{"compound": "Tb(SO4)F·H2O", "space_group": "P2_1/c, monoclinic", "method": "DFT-r2SCAN", "remark": "4f levels left out", "first-order pressure coefficient of the electronic gap [meV/GPa]": 56.2, "computed ∂E_g/∂(ln V) [eV]": -3.52, "computed hydrostatic deformation potential of the lowest direct gap (dE/d ln V) [eV]": -3.52, "bulk modulus (K) [GPa]": 62.7}